Calculated properties

Task: estimate the DFT-r2SCAN result for VMnIrGa (space group I-4m2).
Answer: energy above hull (E$_{hull}$) 40 meV per atom, cohesive energy E$_c$ 4.90 eV atom⁻¹, electronic DOS g(E$_F$) 0.55 per eV per atom, γ$_{bare}$ 5.20 mJ/(mol K²), ρ$_{calc}$ 11.12 g/cc and heat of formation with spin-orbit effects included -0.435 eV atom⁻¹

Q: What does DFT-r2SCAN give for LuO$_8$RbS$_2$ (space group P2/c, no. 13)?
A: The heat capacity at 50 K and constant volume is 52 J/(mol K), the heat capacity at 100 K and constant volume is 106 J/(mol K), the heat capacity at 200 K and constant volume is 163 J/(mol K), the heat capacity at 298 K and constant volume is 199 J/(mol K), the heat capacity at 600 K and constant volume is 258 J/(mol K) and the heat capacity at 1000 K and constant volume is 282 J/(mol K).

Task: estimate the DFT-r2SCAN result for HfCoCuIn (space group F-43m).
Answer: energy above hull (E$_{hull}$) 39 meV per atom, cohesive energy E$_c$ 4.57 eV atom⁻¹, electronic DOS g(E$_F$) 0.32 per eV per atom, γ$_{bare}$ 3.00 mJ/(mol K²), ρ$_{calc}$ 10.95 g/cc and heat of formation with spin-orbit effects included -0.221 eV atom⁻¹

Task: estimate the DFT-r2SCAN result for AsCa$_4$OP (space group I4mm, no. 107).
Answer: heat capacity at 50 K and constant volume 42.0 J/(mol K), heat capacity at 100 K and constant volume 98.7 J/(mol K), heat capacity at 200 K and constant volume 144.2 J/(mol K), heat capacity at 298 K and constant volume 158.9 J/(mol K), heat capacity at 600 K and constant volume 170.1 J/(mol K) and heat capacity at 1000 K and constant volume 172.9 J/(mol K)

Q: What does DFT-r2SCAN give for orthorhombic CeMn2B6 (cerium manganese boride) (space group Immm, #71)?
A: The energy above hull (E$_{hull}$) is 0.0 meV per atom, the cohesive energy E$_c$ is 5.88 eV atom⁻¹, the electronic DOS g(E$_F$) is 0.35 per eV per atom, the γ$_{bare}$ is 7.38 mJ/(mol K²) and the ρ$_{calc}$ is 6.29 g/cc.

As measured, WC (P-6m2) has a standard entropy of 34 J/(mol K) (α, single crystal).
Task: estimate the DFT-r2SCAN result for hexagonal WC (space group P-6m2).
Answer: vibrational entropy at 50 K 1.0 J/(mol K), vibrational entropy at 100 K 6.2 J/(mol K), vibrational entropy at 200 K 19.6 J/(mol K), vibrational entropy at 298 K 31.8 J/(mol K), vibrational entropy at 600 K 60.0 J/(mol K) and vibrational entropy at 1000 K 84.0 J/(mol K)

Task: estimate the DFT-r2SCAN result for Ga$_2$Rh$_4$Y (space group Pnma, no. 62).
Answer: energy above hull (E$_{hull}$) 0.0 meV per atom, cohesive energy E$_c$ 5.26 eV atom⁻¹, electronic DOS g(E$_F$) 0.48 per eV per atom, γ$_{bare}$ 7.98 mJ/(mol K²) and ρ$_{calc}$ 9.76 g/cc

Task: estimate the DFT-r2SCAN result for AlNNd$_2$O$_3$ (space group I4mm, no. 107).
Answer: vibrational entropy at 50 K 8.4 J/(mol K), vibrational entropy at 100 K 33.6 J/(mol K), vibrational entropy at 200 K 90.3 J/(mol K), vibrational entropy at 298 K 139.3 J/(mol K), vibrational entropy at 600 K 245.0 J/(mol K) and vibrational entropy at 1000 K 330.4 J/(mol K)

Q: What does PBEsol+DMFT give for the (1 1 0) facet of FeInZr$_2$ (space group P4/mmm, no. 123) (4.4 Å thick film)?
A: The coefficient of the T-linear term in the electronic heat capacity is 11.416 mJ/(mol K²).

Task: estimate the r2SCAN+rVV10 result for AlBiCl$_6$ (space group P2$_1$/c, no. 14).
Answer: vibrational entropy at 50 K 55.2 J/(mol K), vibrational entropy at 100 K 126.4 J/(mol K), vibrational entropy at 200 K 229.6 J/(mol K), vibrational entropy at 298 K 300.0 J/(mol K), vibrational entropy at 600 K 432.0 J/(mol K) and vibrational entropy at 1000 K 532.8 J/(mol K)

Q: What does DFT-r2SCAN give for CoMnP$_2$Sc (space group I$\bar{4}$m2, no. 119)?
A: The energy above hull (E$_{hull}$) is 159 meV per atom, the cohesive energy E$_c$ is 4.65 eV atom⁻¹, the electronic DOS g(E$_F$) is 0.47 per eV per atom, the γ$_{bare}$ is 5.50 mJ/(mol K²) and the ρ$_{calc}$ is 5.73 g/cc.

Task: estimate the r2SCAN+rVV10 result for monoclinic Sr4AsPBr2 (space group P2/m, #10).
Answer: vibrational entropy at 50 K 50.4 J/(mol K), vibrational entropy at 100 K 136.0 J/(mol K), vibrational entropy at 200 K 255.2 J/(mol K), vibrational entropy at 298 K 331.2 J/(mol K), vibrational entropy at 600 K 468.0 J/(mol K) and vibrational entropy at 1000 K 569.6 J/(mol K)

Measurements on Mn2N (phase not stated) find a density of 6.51 g/cm³ (X-ray).
Q: What does DFT-r2SCAN give for ζ-Mn$_2$N?
A: The energy above hull (E$_{hull}$) is 38 meV per atom, the cohesive energy E$_c$ is 4.20 eV atom⁻¹, the electronic DOS g(E$_F$) is 0.35 per eV per atom, the γ$_{bare}$ is 2.46 mJ/(mol K²) and the ρ$_{calc}$ is 6.18 g/cc.

Q: What does PBEsol+DMFT give for RuCo2Ga (space group Fm-3m) (on the lattice of FeCo2Ga)?
A: The coefficient of the T-linear term in the electronic heat capacity is 68.88 mJ/(mol K²).

Q: What does DFT-PBEsol give for YAg (space group Pm-3m)?
A: The directionally averaged linear coefficient of thermal expansion (CTE) at 300 K is 13.27 ×10⁻⁶ K⁻¹, the mode-averaged Grüneisen parameter at T = 300 K is 1.670, the C$_p$ at 300 K is 50.90 J/(mol K) and the absolute entropy at 298.15 K is 93.96 J/(mol K).

Task: estimate the PBEsol+DMFT result for InNi$_5$ (space group P$\bar{6}$2m, no. 189).
Answer: coefficient of the T-linear term in the electronic heat capacity 60.06 mJ/(mol K²)